DFT results

Task: estimate the DFT (r2SCAN) result for SO2 in Ima2.
Answer: heat of formation -1.07 eV per atom

Q: What does r2SCAN+D3(BJ) give for WMo2S4Te2 in Cm?
A: The effective mass of electrons is 0.63 m_0.

Task: estimate the r2SCAN+U result for Rb$_{3}$WF$_{6}$ in P4/mnc.
Answer: effective density of states at the valence band edge at 300 K 2.5e+21 per cm³ and VB1–VB2 splitting in the spin channel of the VBM 0.00 eV

Task: estimate the PBEsol+SOC result for Ba$_{2}$PrRuO$_{6}$ in P4/mmm.
Answer: net spin moment 0.25 μB/atom

Task: estimate the r2SCAN+rVV10 result for Fm-3m Au(110) on Pnma Bi2S3(100).
Answer: shortest film–substrate distance 2.48 Å

Q: What does r2SCAN+rVV10 give for Mn$_{2}$Te$_{2}$Se in R-3m?
A: The calculated E$_{gap}$ is 0.00 eV.

Q: What does r2SCAN with HSE06 band edges give for Al on Zn's site in spinel ZnGa2O4 in Fd-3m (in the growth that favours it most) (remark: further charges may be stable)?
A: The defect formation energy at the valence band maximum (q = +1) is -3.43 eV and the defect formation energy at the valence band maximum (q = 0) is 0.94 eV.

Q: What does DFT (r2SCAN) give for Ag as a dilute alloying solute in Ta$_{2}$Si in I4/mcm (remark: it replaces Si)?
A: The enthalpy of solution at saturation is 1.69 eV and the solute-induced volume change is 5.9 Å³ per solute atom.

Q: What does DFT (r2SCAN) give for La$_{4}$Rh$_{3}$Si in Pmm2?
A: The orbital-resolved DOS at E$_{F}$ for La 5d (eV⁻¹ per La atom) is 0.52, the orbital-resolved DOS at E$_{F}$ for La 4f (eV⁻¹ per La atom) is 0.062, the orbital-resolved DOS at E$_{F}$ for Rh 4d (eV⁻¹ per Rh atom) is 0.24 and the orbital-resolved DOS at E$_{F}$ for Si 3p (eV⁻¹ per Si atom) is 0.60.

Q: What does DFT (r2SCAN) give for PdSi$_{2}$P$_{3}$ in Imm2?
A: The T$_{lum}$ (film thickness 10 nm) is 33 %, the hyperbolic window width is 0.43 eV and the mean imaginary part of the interband dielectric function from 800 to 2500 nm is 6.2.

Q: What does r2SCAN+U give for Cu2NiF6 in C2/m?
A: The calculated min. direct gap is 2.44 eV.

Task: estimate the DFT (r2SCAN) result for Ag$_{4}$GaAl$_{3}$ in C2/m.
Answer: ⟨q$_{Bader}$⟩(Ag) -0.57 e, ⟨q$_{Bader}$⟩(Ga) -0.07 e and ⟨q$_{Bader}$⟩(Al) 0.78 e

Q: What does WC give for FeMn in Pmma?
A: The density of electronic states g(E) within roughly 0.2 eV on either side of the Fermi level is 1.163 states/eV per atom and the average Fermi velocity is 2.998 10⁵ m/s.

Q: What does r2SCAN with HSE06 band edges give for fluorine at the oxygen position in brookite TiO$_{2}$ (on the 8c site with fractional coordinates (0.18, 0.51, 0.35)) (remark: further charges may be stable)?
A: The unpaired electron number in the q = +1 state is 0.00 and the unpaired electron number in the q = 0 state is 1.

Q: What does r2SCAN+rVV10 give for amorphous Ti50Bi45Ge5 oxide (remark: a learned potential made the glass)?
A: The Cahill-Watson-Pohl minimum thermal conductivity at T = 300 K is 0.75 W/(m K), the κ$_{min}$ (Cahill-Pohl, high-T limit) is 0.80 W/(m K), the longitudinal acoustic (LA) sound velocity v$_{LA}$ is 4.01 km s⁻¹ and the shear wave velocity is 2.14 km s⁻¹.

Q: What does r2SCAN+rVV10 give for C$_{3}$H$_{7}$BaN$_{3}$O$_{3}$S$_{3}$ in P2$_{1}$/c?
A: The electron DOS effective mass is 5.3 m_0, the effective density of states for electrons at T = 300 K is 3e+20 per cm³, the energy offset of the second conduction band from the first is 0.00 eV, the hole effective mass m$_{p}$* is 3.7 m_0, the hole DOS effective mass is 3.4 m_0 and the effective density of states at the valence band edge at 300 K is 1.6e+20 per cm³.